DFT results

SrFI/InSe bilayer by r2SCAN+rVV10 with HSE06 band edges (remark: this method failed a lab check: barrier for holes) => valence band lineup (InSe measured from SrFI) 0.756 eV
Mo<sub>0.5</sub>W<sub>0.5</sub>Se<sub>2</sub>/HfS<sub>2</sub> bilayer by r2SCAN+rVV10 with HSE06 band edges (remark: this method failed a lab check: barrier for holes) => valence band lineup (HfS<sub>2</sub> measured from Mo<sub>0.5</sub>W<sub>0.5</sub>Se<sub>2</sub>) -1.415 eV